Simulation summary

Ba₃Zn₈ in Immm was studied in r²SCAN, where its bare conduction-electron plasma energy Ep equals 3.66 eV, its minimum unscreened ħω_p over polarizations equals 3.14 eV, its position of the lowest plasmon resonance equals 9.85 eV, its −ε1/ε2 at 633 nm equals 0.94, its solar absorptivity of the opaque material equals 32 % and its visible light transmission (VLT) through a 10 nm film equals 39 %.
Within r2SCAN+U shifted to the HSE06 gap, Ca3FeAlSi3O12 in Ia-3 is found to have an E_onset (direct absorption, α = 10/μm) of 4.65 eV, a direct-transition absorption coefficient α(589 nm) of 0.00 per μm and a theoretical maximum power conversion efficiency of a 0.5 μm thick solar cell from direct absorption of 0.0 %.
The (10-11) surface of K2Na2CdSbAs in R3m was studied in r²SCAN (remark: may be polar), where its surface energy σ equals 0.27 J m⁻².
NaPtO₆I in P312 was studied in PBEsol, where its low-frequency dielectric constant equals 7.9.
Within r2SCAN+rVV10, SrIn2Se2S2 in Cccm is found to have a mean Bader basin volume V_Bader of Sr of 19.6 Å^3, a mean Bader basin volume V_Bader of In of 18.6 Å^3, a mean Bader basin volume V_Bader of Se of 34.6 Å^3 and a mean Bader basin volume V_Bader of S of 31.0 Å^3.
Within r2SCAN+rVV10, C₂H₄BrN₃ in P2₁/c is found to have a 2p orbital population per C atom (occupied states) of 2.4, an occupied C 2p band centre relative to the VBM of -6.02 eV, a 1s orbital population per H atom (occupied states) of 0.5, an occupied H 1s band centre relative to the VBM of -7.54 eV, a 2p orbital population per N atom (occupied states) of 3.3 and an occupied N 2p band centre relative to the VBM of -5.75 eV.
Ba2Sm2Fe4O11 in Cmmm was studied in r2SCAN+U, where its conduction-band density-of-states effective mass equals 2.3 m_0, its effective DOS Nc (T = 300 K) equals 8.9e+19 per cm³, its gap to the next-higher conduction band in the same spin channel equals 0.14 eV, its effective hole mass equals 2.4 m_0, its m*_DOS,h equals 5.8 m_0 and its effective density of states in the valence band at room temperature equals 3.5e+20 per cm³.
Ba₃Ga(BO₃)₃ in R3̄ was studied in the RPA on the volume (on r2SCAN's orbitals), where its volume in the random-phase approximation equals 13.06 Å³/atom.
TaRhB in Cmcm was studied in r²SCAN, where its Ta 5d contribution to N(EF) in states per eV per Ta atom equals 0.52, its Rh 4d contribution to N(EF) in states per eV per Rh atom equals 1.09 and its B 2p contribution to N(EF) in states per eV per B atom equals 0.12.
Within r2SCAN+rVV10 and r2SCAN, Sr₃As₄ in Fdd2 is found to have an electron polaron coupling constant α of 0.656, a polaron binding energy for electrons of 13 meV, an electron effective mass including polaronic renormalisation of 0.46 m_0, a hole–LO-phonon Fröhlich coupling αh of 1.09, an E_bind of the hole polaron of 22 meV and a h⁺ polaron eff. mass of 1.3 m_0.
Within r²SCAN, MnCoZn₂ in I4/mmm (remark: elastically unstable) is found to have a density of 7.96 g cm⁻³.
Ca₃Zn₂Sn₇ in P2/m was studied in r²SCAN, where its Ca 3d contribution to N(EF) in states per eV per Ca atom equals 0.27, its Zn 3d contribution to N(EF) in states per eV per Zn atom equals 0.012, its Sn 5s contribution to N(EF) in states per eV per Sn atom equals 0.064 and its Sn 5p contribution to N(EF) in states per eV per Sn atom equals 0.37.
6R-CaGe2 in R-3m was studied in the RPA on formation and cohesion (on r2SCAN's orbitals), where its E_coh (RPA) equals 3.57 eV/atom and its RPA energy of formation ΔEf equals -0.473 eV/atom.
Within HSE06, the (110) surface of IrGe in Pnma (7.5 Å film) is found to have a mean density of states in a window of roughly ±0.2 eV centred on EF of 0.359 states/eV per atom.
Sr₃ZnCoO₆ in C2/c (300 K) was studied in r2SCAN+U, where its phononic part of the thermal conductivity for heat flow along the crystallographic a axis equals 4.2 W/m-K, its κL along b equals 3.4 W/m-K and its phonon thermal conductivity parallel to c equals 3.8 W/m-K.
cubic perovskite CsCaF₃ in Pm3̄m was studied in r²SCAN, where its electron polaron coupling constant α equals 4.16, its polaron binding energy for electrons equals 168 meV, its electron effective mass including polaronic renormalisation equals 1.2 m_0 and its average longitudinal optical (LO) phonon energy equals 38 meV.
RbLaSnS₄ in P2₁/m was studied in r2SCAN+rVV10, where its b-axis hole effective mass equals 0.31 m_0, its mh at 2° to [100] equals 3.9 m_0 and its hole effective mass at 2° from the c* axis equals 12 m_0.
Within r²SCAN, Ag₄SiGeS₆ in P1 (uniaxially strained by +2% along [100]) is found to have a lattice parameter a of 6.658 angstrom, a b of 6.668 angstrom, a c-axis length of 6.955 angstrom, a density of 4.603 g cm⁻³, an average nearest-neighbor distance of 2.269 angstrom and a min. S–1NN distance of 2.080 angstrom.
Within HSE06, La2HfN2Se2 in I4/mmm is found to have a high-frequency dielectric constant of 7.99, an index of refraction (n) of 2.83, a birefringence of 0.009, a reflectivity below the band gap of 0.228 and an electronic polarizability αe of 23.5 Å³ per formula unit.
Within PBEsol, BaNiGe2 in Cmcm is found to have a ΔEf of -0.51 eV/atom.
LaRhHg in Cmcm was studied in r²SCAN, where its real dielectric function ε1(633 nm) equals -1.6 and its imaginary permittivity ε″ at 633 nm equals 22.
Within HSE06, Ta₂NbAu in P4/mmm is found to have a compression modulus of 202 GPa.
CsUVBr₆ in P312 was studied in r2SCAN+U+rVV10, where its splitting between the top valence band and the next same-spin band equals 0.00 eV.
A substitutional Sb impurity at the Mo site (Sb_Mo) in orthorhombic MoO₃ was studied in HSE06, where its emission FWHM at room temperature for hole capture in charge state -1 equals 0.71 eV.
Within r²SCAN, HfCoCuAl in P3̄m1 is found to have a shear modulus of 78.3 GPa, a Young's modulus E of 198 GPa, a Poisson's ratio σ of 0.27, a density of 9.28 g cm⁻³, a bulk modulus of 141 GPa and a universal anisotropic index of 0.01.
NaIrTl₂H₆ in P3̄m1 was studied in r²SCAN, where its mean Bader basin volume V_Bader of Na equals 9.8 Å^3, its mean Bader basin volume V_Bader of Ir equals 18.5 Å^3, its mean Bader basin volume V_Bader of Tl equals 33.6 Å^3 and its mean Bader basin volume V_Bader of H equals 8.5 Å^3.
Mo2RhPt in Pmm2 was studied in r²SCAN, where its ρλ figure of merit along the worst transport axis equals 12.6 ×10⁻¹⁶ Ω m².
Within r²SCAN, TiRhSi in Pnma is found to have a critical temperature Tc (Coulomb pseudopotential μ* = 0.10) of 8.2 K and a critical temperature Tc (Coulomb pseudopotential μ* = 0.16) of 4.4 K.
BSO₄F in R3 was studied in r2SCAN, of the electrons alone, at long wavelengths, where its birefringence equals 0.094 and its index of refraction (n) equals 1.480.
Ca₂PtZn₃ in P6₃/mmc was studied in r²SCAN, where its principal EFG component Vzz at the Ca site equals 0.91 ×10²¹ V/m², its EFG asymmetry (Ca) equals 0.00, its Ca NQCC (absolute value) equals 0.900 MHz, its highest Ca NQR frequency equals 0.193 MHz, its principal EFG component Vzz at the Zn site equals 3.03 ×10²¹ V/m² and its EFG asymmetry (Zn) equals 0.92.
Within r2SCAN+rVV10 with HSE06 band edges, a S vacancy (V_S) in Bi₂Se₂S in Pnma is found to have an E_ZPL (hole capture, initial charge 0) of 1.03 eV, a relaxation energy for hole capture in charge state 0 of 0.44 eV, a mean phonon energy ħω for hole capture at q = 0 of 9 meV, a lower limit of the Huang-Rhys parameter for hole capture at q = 0 of 47.1, a crossing-point barrier for nonradiative multiphonon hole capture by the center in charge state 0 of 0.20 eV and an emission peak energy for radiative hole capture in charge state 0 of 0.59 eV.
O vacancy in Ca2Zr3O8 in C2/m (site 4i at 0.4 0 0.57) was studied in r2SCAN with HSE06 band edges (remark: further charges may be stable), where its emission FWHM at room temperature for hole capture in charge state +1 equals 0.66 eV.